Simulation summary

Task: estimate the r2SCAN+U result for MnFe2O4 in P2/m.
Answer: unit cell volume 77.70 Å³, number of atoms in the cell 7 and volume per atom 11.10 Å³

Q: What does HSE06 hybrid DFT give for orthorhombic SiC (silicon carbide) in Pnnm?
A: The unit cell volume (24 atoms) is 249.8 Å³ and the volume per atom is 10.41 Å³.

Q: What does r2SCAN+U give for Ba2Co2F11 in P32?
A: The unit cell volume (Z = 3) is 693.0 Å³.

Task: estimate the r2SCAN meta-GGA result for trigonal AgAlTi2O6 in P31m.
Answer: unit cell volume (60 atoms) 640.2 Å³ and volume per atom 10.67 Å³

Q: What does HSE06+D3 give for trigonal H2Sb2ZrO6 in P-3m1?
A: The unit cell volume is 176.5 Å³ and the number of formula units Z is 1.

Task: estimate the r2SCAN meta-GGA result for tetragonal NbCu2 in I4/mmm.
Answer: unit cell volume (Z = 2) 82.12 Å³ and volume per atom 13.69 Å³

Task: estimate the mBEEF result for hexagonal Zr2CSi in P63/mmc.
Answer: unit cell volume (8 atoms) 127.9 Å³

Q: What does r2SCAN meta-GGA give for tetragonal RaMn2P2 in I4/mmm?
A: The unit cell volume (Z = 2) is 222.5 Å³ and the volume per atom is 22.25 Å³.

Q: What does r2SCAN meta-GGA give for monoclinic ordered InGa2As0.5P1.5Bi in C2?
A: The unit cell volume (24 atoms) is 624.0 Å³ and the volume per atom is 26.00 Å³.

Task: estimate the BEEF-vdW result for monoclinic HfCl2Br2 in P2/c.
Answer: unit cell volume (Z = 2) 335.8 Å³

Q: What does MACE-MPA-0 (machine-learned potential) give for Y3PtPd2In3 in P-62m?
A: The unit cell volume is 201.6 Å³, the number of formula units Z is 1 and the volume per atom is 22.40 Å³.

Q: What does r2SCAN meta-GGA give for NbGa2Al in I-4m2?
A: The unit cell volume (Z = 2) is 125.3 Å³ and the volume per atom is 15.66 Å³.